With r2SCAN+rVV10, we obtain for KTlGeSeS2 in P-1 a mean Bader basin volume (K) of 22.2 Å³, a mean Bader basin volume (Tl) of 31.0 Å³, a mean Bader basin volume (Ge) of 13.5 Å³, a mean Bader basin volume (Se) of 38.5 Å³ and a mean Bader basin volume (S) of 31.9 Å³.
With DFT (r2SCAN), we obtain for Y5RuSn2 in Pnma a mean Bader basin volume (Y) of 18.7 Å³, a mean Bader basin volume (Ru) of 38.3 Å³ and a mean Bader basin volume (Sn) of 42.6 Å³.